First-principles data

Compound & Symmetry & Method & Result \\
\hline
Na4 O4 Pb1 & #63 & r2SCAN & volume of the conventional unit cell 560.2 Å³; number of formula units Z 4 \\
Os3 Se8 & #148 & r2SCAN & conventional cell volume (hexagonal axes) 655.7 Å³; number of atoms in the cell 33; volume per atom 19.87 Å³ \\